Calculated properties

* Tm5Ge3C (P6_3/mcm, #193): DFT (r2SCAN) Drude plasma energy ħΩ_p 2.03 eV, root-mean-square Fermi velocity 2.26 ×10⁵ m/s, λ × ρ0 29.5 ×10⁻¹⁶ Ω m², lowest Drude plasma frequency 1.26 eV, largest principal plasma frequency 3.03 eV, resistivity scaling figure of merit ρλ for the best axis 14.5 ×10⁻¹⁶ Ω m²
* FeRhPt2 (P4/mmm, #123): DFT (r2SCAN) Drude plasma energy ħΩ_p 6.68 eV, root-mean-square Fermi velocity 6.11 ×10⁵ m/s, λ × ρ0 7.68 ×10⁻¹⁶ Ω m², lowest Drude plasma frequency 5.09 eV, largest principal plasma frequency 7.35 eV, resistivity scaling figure of merit ρλ for the best axis 6.21 ×10⁻¹⁶ Ω m²